AgAu3Pd3 (P63/m, hexagonal) was studied in DFT-r2SCAN, where its unit-cell volume equals 229.2 Å³, its number of formula units Z equals 2 and its volume per atom equals 16.37 Å³.
Within r²SCAN+rVV10, Sr3CrAs3 (Cmce) is found to have a unit-cell volume of 1593 Å³ and a number of formula units Z of 8.
Within DFT-r2SCAN, NiLaBH (P4/nmm, tetragonal) is found to have a unit-cell volume (8 atoms) of 109.8 Å³.
MgO (P42/mnm, tetragonal) was studied in SOGGA, where its unit-cell volume (Z = 4) equals 99.02 Å³ and its volume per atom equals 12.38 Å³.